Calculated properties

NiPt in #166; DFT (PBE); unit cell volume (hexagonal axes) 163.3 Å³; number of atoms in the cell 12; volume per atom 13.61 Å³
EuNi9Ge4 in I4/mcm; DFT (r2SCAN); unit cell volume 726.9 Å³; number of formula units Z 4; volume per atom 12.98 Å³
Co<sub>3</sub>Pd<sub>2</sub>Si<sub>10</sub> in #12; DFT (r2SCAN); unit cell volume 411.1 Å³; number of atoms in the cell 30; volume per atom 13.70 Å³
Pb<sub>2</sub>CdF<sub>6</sub> in #71; DFT (r2SCAN); unit cell volume (Z = 2) 284.0 Å³; volume per atom 15.78 Å³
Sr<sub>2</sub>TiNbO<sub>6</sub> in #87; MACE-MPA-0 (machine-learned potential); unit cell volume 258.2 Å³; number of atoms in the cell 20; volume per atom 12.91 Å³
HfTiMnFe in #99; DFT (r2SCAN); unit cell volume (Z = 1) 62.44 Å³
G-phase Zr<sub>6</sub>Co<sub>16</sub>Ge<sub>7</sub>; DFT (r2SCAN); unit cell volume (Z = 4) 1551 Å³
RbAuTe in #194; DFT (r2SCAN); unit cell volume (Z = 2) 203.1 Å³
LiCdInSe3 in Cm; r2SCAN+rVV10; unit cell volume (Z = 2) 319.2 Å³; volume per atom 26.60 Å³
Ag<sub>2</sub>Sn in #63; DFT (PBEsol); unit cell volume 228.8 Å³; number of formula units Z 4
TaV<sub>5</sub>C<sub>6</sub> in #12; DFT (r2SCAN); unit cell volume (Z = 2) 224.2 Å³
Ru<sub>11</sub>Pt in #25; DFT (r2SCAN); unit cell volume (12 atoms) 163.6 Å³; volume per atom 13.63 Å³
Cu<sub>2</sub>CdPbSeS<sub>3</sub> in #1; DFT (r2SCAN); unit cell volume (Z = 1) 183.0 Å³
In3PtAu2 in P4/mmm; DFT (PBEsol); unit cell volume 113.6 Å³; number of atoms in the cell 6
BiAsTe<sub>3</sub> in #160; rVV10; unit cell volume (hexagonal axes) 490.0 Å³; number of formula units Z 3
Cs<sub>4</sub>Cu<sub>3</sub>Ag in #25; DFT (PBEsol); unit cell volume (8 atoms) 297.8 Å³